Calculated properties

[DD-RSH-CAM] γ-CsPbI₃, biaxially strained by +1% in the (001) plane, cell otherwise fixed: calculated band gap = 3.83 eV
[HSE06] cesium copper fluoride (Cs₃CuF₆) in No. 2, substitutional chlorine on the fluorine site (site 3 of 3), on 1 of 18 sublattice sites: calculated widest gap near the Fermi level = 3.873 eV, calculated gap between filled and empty levels = 3.209 eV, net spin moment of the cell = 6 μB, largest spin moment on one atom = 1.286 μB
[r²SCAN] B substituting for Ge or Si at the Ti₅Si₃(0001)/Si₀.₅Ge₀.₅(111) interface, 1.88×10¹⁴/cm² (remark: another sort of site lies lower; the contact is strongly strained; the reference site may not be converged; an idealized interface; this method failed its lab check): segregation energy (from the interior of Si0.5Ge0.5) = -1.33 eV, segregation energy (from the interior of Ti5Si3) = -2.19 eV, partition energy (inside Ti5Si3 less inside Si0.5Ge0.5) = 0.86 eV
[r2SCAN with HSE06 band edges] ScGe on H-terminated diamond(110) (remark: this method failed its lab check): electron barrier = 4.90 eV, hole barrier = 0.40 eV